Q: What does r2SCAN+rVV10 give for tetragonal ZrO2 (001) on a cubic Mo (100) substrate (remark: this method missed its lab check)?
A: The total (electronic + ionic) out-of-plane dielectric constant of the film is 17.5.